Simulation summary

r²SCAN gives a neutral tin-site vacancy in a sheet of PtSnO4 (calculated in a cell of 36 atoms) an ionization potential of 7.69 eV. HSE predicts that the (010) surface of BaCaFeF7 (space group P2/c) (ending in half a plane of F over 2 F, from the bulk band edges) has a surface ionization energy of 9.65 eV. r2SCAN+rVV10 gives a (001) slab of tetragonal HgAg2SiTe4 (space group I-42m, no. 121) (terminated by half a plane of Ag over 2 Te, from the bulk band edges) a surface ionization energy of 4.75 eV. HSE gives the (11-20) surface of Y6TeO12 (space group R-3) (ending in Y over O, from the bulk band edges) a surface ionization energy of 5.27 eV. HSE gives a (01-12) slab of 21R-carborundum (terminated by C over Si and C, from the bulk band edges) a surface ionization energy of 6.45 eV. In experiments on SiC (phase not stated), the surface ionisation energy is 6.5 eV (approximate value). HSE gives a (100) slab of monoclinic yttrium polyphosphate (space group P2_1/m, no. 11) (terminated by O over 5 O, from the bulk band edges) a surface ionization energy of 9.43 eV. LDA gives the (100) surface of SrS3 (space group P-421m) (6.7 Å film) a surface ionization energy of 5.53 eV. r2SCAN+rVV10 gives the (110) surface of RbCrCl3 (space group C2/c) (12.0 Å film) (remark: not the ground state) a surface ionization energy of 3.81 eV. HSE gives a (010) slab of orthorhombic SmBS3 (space group Pna2_1, no. 33) (terminated by S over S, from the bulk band edges) (remark: 4f levels left out) a surface ionization energy of 6.86 eV. r²SCAN predicts that the (11-20) surface of Ca3IrO6 (space group R-3) (ending in half a plane of O over 2 Ca, 2 O and Ca, from the bulk band edges) has a surface ionization energy of 4.46 eV. HSE predicts that a (010) slab of orthorhombic copper indium disulfide (space group Pna2_1, no. 33) (terminated by S over CuIn, from the bulk band edges) has a surface ionization energy of 5.84 eV. Experimentally, CuInS2 (I-42d) has a surface ionisation energy of 5.05 eV. HSE predicts that a (103) slab of tetragonal AlInCu2Te4 (space group I-42m, no. 121) (terminated by half a plane of Cu over Te, from the bulk band edges) has a surface ionization energy of 5.17 eV. GGA-PBEsol predicts that a (010) slab of monoclinic Al3InAs3Sb (space group Cm, no. 8) (film thickness 6.3 Å) has a surface ionization energy of 5.19 eV. r²SCAN predicts that a (010) slab of orthorhombic Al2TeO6 (space group Pbcn, no. 60) has a surface ionization energy of 7.56 eV. rev-vdW-DF2 gives a sheet of HfSnS4 (space group P21/m) (1 layer) a surface ionization energy of 6.73 eV. r2SCAN+U predicts that a (100) slab of cubic TiNi4GeO8 (space group F-43m, no. 216) (terminated by half a plane of Ni2O4 over Ge, from the bulk band edges) has a surface ionization energy of 7.41 eV. HSE gives a (100) slab of orthorhombic Cd4Te3Se (space group Pmm2, no. 25) (terminated by Cd2TeSe over Cd2Te2, from the bulk band edges) a surface ionization energy of 5.75 eV. r²SCAN gives a (010) slab of orthorhombic yttrium monoaluminate (space group Cmcm, no. 63) (terminated by 2 Al over 2 O, from the bulk band edges) a surface ionization energy of 6.84 eV. HSE06+D3 gives a two-dimensional crystal of monoclinic ZrHfS3Se (space group C2/m, no. 12) (3-layer slab) a surface ionization energy of 6.63 eV. r2SCAN+U predicts that a (01-1) slab of triclinic MoHf2O6 (space group P-1, no. 2) (terminated by O over O and Hf2MoO2, from the bulk band edges) has a surface ionization energy of 6.36 eV. r²SCAN predicts that a (110) slab of tetragonal Mg2B24C (space group P-4n2, no. 118) (terminated by half a plane of B over Mg, from the bulk band edges) has a surface ionization energy of 4.52 eV. r2SCAN+D4 gives a (0001) slab of rhombohedral CuSbS3 (space group R-3, no. 148) a surface ionization energy of 5.93 eV. HSE predicts that a (100) slab of monoclinic Ba4Si3Br2 (space group P2_1/c, no. 14) (terminated by Br over Br, from the bulk band edges) has a surface ionization energy of 4.00 eV. r²SCAN predicts that a (110) slab of tetragonal ZnMgSe2 (space group I-42d, no. 122) has a surface ionization energy of 6.25 eV.